DFT results

ZrNi$_3$ on a 4H-SiC(000$\bar{1}$) substrate by r²SCAN with HSE06 band edges (remark: this method failed its lab check) → Schottky barrier height for electrons 1.51 eV, Schottky barrier height for holes 1.63 eV
Bi$_2$PTeY$_4$ (#10) by r²SCAN+rVV10 → elastic constant C$_{46}$ 19.6 GPa
Ge$_3$MgSr$_2$Zn$_4$ (#115) by DFT-r2SCAN → closest Zn–Ge contact distance 2.51 Å, closest Mg–Zn contact distance 2.67 Å, closest Sr–Ge contact distance 3.26 Å
CeNi (Cmcm) by DFT-r2SCAN → volume-normalized absorption cross section of a small nanosphere in water (400–700 nm) 13 μm²/μm³, volume-normalized absorption cross section of a small nanosphere in water (700–1350 nm) 4.9 μm²/μm³
Nb$_2$SbTi (#40) by DFT-r2SCAN → EFG V$_{zz}$ (Ti) -1.59 ×10²¹ V/m², Ti-site field-gradient asymmetry parameter 0.01, magnitude of C$_Q$(Ti) 9.48 MHz, position of the highest-frequency peak in the titanium NQR spectrum 2.03 MHz, EFG V$_{zz}$ (Sb) 0.67 ×10²¹ V/m², Sb-site field-gradient asymmetry parameter 0.36
quadruple perovskite CaCu3Mn4O12 (Im-3) by r²SCAN+U → closest Mn–O contact distance 1.90 Å, closest Cu–O contact distance 1.93 Å, closest Ca–O contact distance 2.54 Å
tetragonal Mo$_2$N(1 0 1), terminated by MoN over Mo by DFT-r2SCAN → work function 3.87 eV; vs experimental value: Mo2N (phase not stated): work function = 5.33 eV
La$_2$MgO$_{12}$Sr$_2$Ti$_3$ (#1) by DFT-r2SCAN → EFG V$_{zz}$ (Mg) 0.40 ×10²¹ V/m², Mg-site field-gradient asymmetry parameter 0.60, magnitude of C$_Q$(Mg) 1.90 MHz, position of the highest-frequency peak in the magnesium NQR spectrum 0.538 MHz
N$_4$Sc$_2$W (#63) by DFT-r2SCAN → calculated minimum direct band gap 1.77 eV
HgSeSn (#67) by rVV10 → min. optical phonon freq. at Γ (imag. as negative) -46.01 cm⁻¹
LiSr2Fe2N3 (C2/c), at 300 K by DFT-r2SCAN → κ$_L$ along a in a single 100 nm grain 4.4 W m⁻¹ K⁻¹, κ$_L$ along b in a single 100 nm grain 3.4 W m⁻¹ K⁻¹, c-axis lattice thermal conductivity of a single 100 nm grain 3.9 W m⁻¹ K⁻¹
O$_5$SiY$_2$ (#62), CB electrons by HSE06 with spin–orbit coupling → Seebeck coefficient (1e+18 cm⁻³ doping, 300 K) -411 μV/K, Seebeck coefficient (1e+19 cm⁻³ doping, 300 K) -220 μV/K, Seebeck coefficient (1e+20 cm⁻³ doping, 300 K) -73 μV/K, Seebeck coefficient (1e+21 cm⁻³ doping, 300 K) -68 μV/K